crystal  space group  method  result
Y8SiBi3Te4  R-3m  r2SCAN+rVV10  electric field gradient Vzz at Si 0.34 ×10²¹ V/m²; EFG asymmetry parameter η at the Si site 0.00; electric field gradient Vzz at Bi 3.69 ×10²¹ V/m²; EFG asymmetry parameter η at the Bi site 0.17; absolute value of the nuclear quadrupole coupling constant of bismuth 37.6 MHz; highest NQR transition frequency for Bi 6.26 MHz
tetragonal Ag2CoBr4  I-42m  r2SCAN+U+rVV10  electric field gradient Vzz at Ag 4.75 ×10²¹ V/m²; EFG asymmetry parameter η at the Ag site 0.73; electric field gradient Vzz at Co 2.40 ×10²¹ V/m²; EFG asymmetry parameter η at the Co site 0.00; absolute value of the nuclear quadrupole coupling constant of cobalt 24.3 MHz; highest NQR transition frequency for Co 5.21 MHz
orthorhombic La4Rh3Cu  Pmm2  r2SCAN  electric field gradient Vzz at Cu 4.97 ×10²¹ V/m²; EFG asymmetry parameter η at the Cu site 0.27; absolute value of the nuclear quadrupole coupling constant of copper 26.4 MHz; highest NQR transition frequency for Cu 13.4 MHz
tetragonal Pd7P2Te  I4/mmm  r2SCAN  electric field gradient Vzz at P 0.93 ×10²¹ V/m²; EFG asymmetry parameter η at the P site 0.00; electric field gradient Vzz at Te 11.3 ×10²¹ V/m²; EFG asymmetry parameter η at the Te site 0.00
monoclinic CdGa2Br2Cl2  C2/m  r2SCAN+rVV10  electric field gradient Vzz at Cd 2.11 ×10²¹ V/m²; EFG asymmetry parameter η at the Cd site 0.50; electric field gradient Vzz at Ga -2.52 ×10²¹ V/m²; EFG asymmetry parameter η at the Ga site 0.39; absolute value of the nuclear quadrupole coupling constant of gallium 10.4 MHz; highest NQR transition frequency for Ga 5.35 MHz
monoclinic ordered K0.2Na0.8H  C2/m  r2SCAN  electric field gradient Vzz at K 1.68 ×10²¹ V/m²; EFG asymmetry parameter η at the K site 0.66; absolute value of the nuclear quadrupole coupling constant of potassium 2.45 MHz; highest NQR transition frequency for K 1.31 MHz
orthorhombic LuScS2Cl2  Pmm2  r2SCAN+rVV10  electric field gradient Vzz at Lu -2.27 ×10²¹ V/m²; EFG asymmetry parameter η at the Lu site 0.45; absolute value of the nuclear quadrupole coupling constant of lutetium 191 MHz; highest NQR transition frequency for Lu 40.2 MHz; electric field gradient Vzz at Sc -1.08 ×10²¹ V/m²; EFG asymmetry parameter η at the Sc site 0.56
monoclinic CoFeGe2O6  C2/c  r2SCAN+U  electric field gradient Vzz at Ge -10.1 ×10²¹ V/m²; EFG asymmetry parameter η at the Ge site 0.44; absolute value of the nuclear quadrupole coupling constant of germanium 47.8 MHz; highest NQR transition frequency for Ge 7.83 MHz